At the r²SCAN level, Sc2FeSiSn in No. 12 shows a density of states within about 0.4 eV of the Fermi level of 0.584 states/eV per atom.
According to r²SCAN-L, I substituting for Te (site 2 of 2) in Nb2Te in C2/m (1 in 12) has a density of states within about 0.4 eV of the Fermi level of 0.634 states/eV per atom.
At the HSE level, a neutral Bi vacancy in MgPt6Bi in P4/mmm (32-atom cell) shows a density of states within about 0.4 eV of the Fermi level of 0.560 states/eV per atom.
According to HSEsol, neutral O in an interstitial position in ScHfPt in No. 62 (24-atom simulation cell) has a density of states within about 0.4 eV of the Fermi level of 0.431 states/eV per atom.